formula & space group & theory & energy above the convex hull [meV/atom] & atomisation energy per atom [eV per atom] & D(E_F) [per eV per atom] & bare Sommerfeld coefficient [mJ/(mol K²)] & crystal density [g cm⁻³] \\
\hline
La2Ru3 & Fdd2 & r2SCAN & 27 & 5.52 & 0.44 & 5.20 & 8.65 \\